First-principles data

| Formula | Symmetry | Functional | Remark | Result |
|---|---|---|---|---|
| tetragonal Hf2Ni intermetallic | I4/mcm, No. 140 | r2SCAN | - | volume of the conventional unit cell 212.6 Å³; number of atoms in the cell 12 |
| TaNb2B2 | P4/mbm | r2SCAN | - | unit-cell volume (Z = 2) 126.7 Å³; volume per atom 12.67 Å³ |
| In4NAs3 | P3m1 | GFN1-xTB (tight binding) | - | unit-cell volume 198.1 Å³; number of atoms in the cell 8 |
| tetragonal copper gold rhenium oxide (CuAuRe2O8) | I-4, No. 82 | PET-MAD-S 1.6 (machine-learned potential) | - | unit cell volume 328.4 Å³; number of formula units Z 2 |
| orthorhombic potassium lanthanum hafnium oxide (KLaHf2O6) | Amm2, No. 38 | PBE | - | volume of the unit cell (Z = 2) 282.0 Å³ |
| tetragonal lanthanum copper silicide (LaCu2Si2) | I4/mmm, No. 139 | PBEsol | - | volume of the conventional unit cell 166.9 Å³; number of atoms in the cell 10; volume per atom 16.69 Å³ |
| rhombohedral Ge1 Hf1 N1 Zr1 | R3m, No. 160 | PET-MAD-S 1.6 (machine-learned potential) | - | cell volume V (hexagonal axes, Z = 3) 186.8 Å³ |
| trigonal PdMn intermetallic | P-3m1, No. 164 | PBEsol | doubtful | cell volume V 49.92 Å³; number of atoms in the cell 4; volume per atom 12.48 Å³ |
| Y2S2Se | Immm | HSE06 | - | conventional cell volume (Z = 2) 276.2 Å³ |
| La2Ir3CuIn4 | P-4m2 | r2SCAN | - | unit cell volume (10 atoms) 219.6 Å³ |
| trigonal Ir4 Li3 Mo2 Os2 Ta1 | P-3m1, No. 164 | r2SCAN+rVV10 | - | volume of the conventional unit cell (Z = 1) 165.5 Å³ |
| tetragonal barium oxide (Ba5O4) | I4/m, No. 87 | r2SCAN+rVV10 | - | unit cell volume 430.2 Å³; number of formula units Z 2 |